Simulation summary

1. NpCa₄N₅ in I4/m, no. 87: r2SCAN volume of the unit cell (20 atoms) 291.0 Å³
2. NdLaO₃ in P3m1, no. 156: PBE volume of the unit cell 79.94 Å³, number of atoms in the cell 5
3. InBAs₂ in R3m, no. 160: r2SCAN unit cell volume (hexagonal axes, 12 atoms) 249.7 Å³
4. SnMg₂Rh₂ in P-3m1, no. 164: r2SCAN unit cell volume (5 atoms) 91.79 Å³
5. CuPd₂Sr₄ in Cm, no. 8: r2SCAN unit-cell volume 885.1 Å³, number of atoms in the cell 28, volume per atom 31.61 Å³
6. fcc platinum: PBE volume of the conventional unit cell (4 atoms) 62.43 Å³
7. AgBr3 in R-3m: LDA (remark: doubtful: it relaxed to a cell whose proportions differ from the given one's by over 8%) unit-cell volume (hexagonal axes, 12 atoms) 340.6 Å³, volume per atom 28.39 Å³
8. TlAgS in Pnma, no. 62: r2SCAN volume of the conventional unit cell 291.9 Å³, number of atoms in the cell 12
9. B2 RuAl in Pm-3m, no. 221: PBE+rVV10L cell volume V 26.92 Å³, number of formula units Z 1
10. α-tungsten disilicide: LDA conventional cell volume 79.01 Å³, number of formula units Z 2
11. Cu₃Ba₂S₅ in Cmmm, no. 65: PET-MAD-S 1.6 (machine-learned potential) unit cell volume 477.7 Å³, number of formula units Z 2, volume per atom 23.89 Å³
12. YZn3Al2 in P6/mmm: BEEF-vdW cell volume V (Z = 1) 108.0 Å³